Simulation summary

r2SCAN with independent particles and G0W0's gap, where absorption reaches 1 per μm predicts that LiTaMoO6 (R3) (remark: by direct transitions alone, 0.04 eV above the indirect gap) has an E(α = 1 μm⁻¹) of 4.30 eV.

r2SCAN+rVV10 with independent particles and G0W0's gap, where absorption reaches 1 per μm predicts that InHfCl4F (C2/m) (remark: by direct transitions alone, 0.44 eV above the indirect gap) has an E(α = 1 μm⁻¹) of 5.28 eV.